Simulation summary

Compound  Symmetry  Method  Result
BiFeO3  Pm-3m  PBEsol  unit cell volume 54.95 Å³; number of atoms in the cell 5
Ti₂IrPd₅  Pbam  r2SCAN  unit cell volume (16 atoms) 235.0 Å³
Mg8Ag6AlGa  I4/mmm  PBEsol  unit cell volume (32 atoms) 575.0 Å³
Pb₄SnSe₄Te  R3̄m  PET-MAD-S 1.6 (machine-learned potential)  unit cell volume (hexagonal axes) 908.1 Å³; number of atoms in the cell 30; volume per atom 30.27 Å³